First-principles data

formula & symmetry & theory & result \\
\hline
BaPt$_{2}$Ni & R$\bar{3}$m, rhombohedral & PBEsol+DMFT & linear specific heat coefficient γ 9.156 mJ/(mol K²) \\
YZr5Zn6 & Immm & DFT (r2SCAN) & distance to the convex hull 32 meV per atom; cohesion energy 3.75 eV per atom; total DOS at the Fermi energy 0.54 per eV per atom; bare electronic specific heat coefficient γ 15.2 mJ/(mol K²); ρ$_{calc}$ 6.85 g cm⁻³ \\
CrB & Cmcm & PBEsol+DMFT & linear specific heat coefficient γ 4.100 mJ/(mol K²) \\
PdNi$_{2}$Tl & P4/mmm, tetragonal & PBEsol+DMFT & linear specific heat coefficient γ 34.712 mJ/(mol K²) \\
Ta$_{3}$NbSn & C2/c, monoclinic & DFT (r2SCAN) & distance to the convex hull 113 meV per atom; cohesion energy 6.73 eV per atom; total DOS at the Fermi energy 0.76 per eV per atom; bare electronic specific heat coefficient γ 8.90 mJ/(mol K²); ρ$_{calc}$ 13.42 g cm⁻³; formation energy with SOC -0.019 eV per atom \\
CePd₃As₂ & C2/m & DFT (r2SCAN) & distance to the convex hull 0.0 meV per atom; cohesion energy 4.56 eV per atom; total DOS at the Fermi energy 0.47 per eV per atom; bare electronic specific heat coefficient γ 6.72 mJ/(mol K²); ρ$_{calc}$ 9.19 g cm⁻³ \\
Ba4SbAsO & I4mm & r²SCAN+rVV10 & phonon contribution to the entropy (T = 50 K) 67.9 J/(mol K); phonon contribution to the entropy (T = 100 K) 151.2 J/(mol K); phonon contribution to the entropy (T = 200 K) 256.9 J/(mol K); phonon contribution to the entropy (T = 298 K) 322.7 J/(mol K); phonon contribution to the entropy (T = 600 K) 442.4 J/(mol K); phonon contribution to the entropy (T = 1000 K) 531.3 J/(mol K) \\
ScTiNi & Pnma, orthorhombic & DFT (r2SCAN) & distance to the convex hull 0.0 meV per atom; cohesion energy 4.81 eV per atom; total DOS at the Fermi energy 0.63 per eV per atom; bare electronic specific heat coefficient γ 4.47 mJ/(mol K²); ρ$_{calc}$ 5.01 g cm⁻³ \\
CuSn alloyed with Au at 4 of 10 Cu positions and Pb at 2 of 10 Sn positions & - & DFT (r2SCAN) & relative volume of formation -1.71 %; heat of formation (ΔH$_{form}$) -0.0860 eV/atom; E(compound) − E(competing phases) 0.017 eV/atom \\
Yb$_{3}$Ge$_{8}$ & P$\bar{1}$, triclinic & DFT (r2SCAN) & distance to the convex hull 17 meV per atom; cohesion energy 3.84 eV per atom; total DOS at the Fermi energy 0.64 per eV per atom; bare electronic specific heat coefficient γ 16.6 mJ/(mol K²); ρ$_{calc}$ 7.82 g cm⁻³; formation energy with SOC -0.472 eV per atom \\
dolomite-type BaSn(BO$_{3}$)$_{2}$ & - & DFT (r2SCAN) & phonon contribution to the entropy (T = 50 K) 17 J/(mol K); phonon contribution to the entropy (T = 100 K) 53 J/(mol K); phonon contribution to the entropy (T = 200 K) 123 J/(mol K); phonon contribution to the entropy (T = 298 K) 180 J/(mol K); phonon contribution to the entropy (T = 600 K) 312 J/(mol K); phonon contribution to the entropy (T = 1000 K) 427 J/(mol K) \\
CsAg$_{3}$VS$_{4}$ & P$\bar{4}$3m, cubic & r²SCAN+rVV10 & distance to the convex hull 104 meV per atom; cohesion energy 3.69 eV per atom; total DOS at the Fermi energy 0.09 per eV per atom; bare electronic specific heat coefficient γ 1.80 mJ/(mol K²); ρ$_{calc}$ 4.31 g cm⁻³ \\
TiIrPt2 & P4/mmm & PBEsol+DMFT & linear specific heat coefficient γ 5.840 mJ/(mol K²) \\
Y5Ag2In4 & Pbam & DFT (r2SCAN) & distance to the convex hull 6 meV per atom; cohesion energy 3.81 eV per atom; total DOS at the Fermi energy 0.62 per eV per atom; bare electronic specific heat coefficient γ 15.9 mJ/(mol K²); ρ$_{calc}$ 6.71 g cm⁻³ \\
BaSrMnS3 & Pnma & r²SCAN+rVV10 & phonon contribution to the entropy (T = 50 K) 21.6 J/(mol K); phonon contribution to the entropy (T = 100 K) 69.6 J/(mol K); phonon contribution to the entropy (T = 200 K) 148.8 J/(mol K); phonon contribution to the entropy (T = 298 K) 202.8 J/(mol K); phonon contribution to the entropy (T = 600 K) 303.6 J/(mol K); phonon contribution to the entropy (T = 1000 K) 379.2 J/(mol K) \\
WMo2Al & P42/mmc & DFT (r2SCAN) & distance to the convex hull 10 meV per atom; cohesion energy 5.90 eV per atom; total DOS at the Fermi energy 0.43 per eV per atom; bare electronic specific heat coefficient γ 4.00 mJ/(mol K²); ρ$_{calc}$ 10.99 g cm⁻³; formation energy with SOC -0.188 eV per atom \\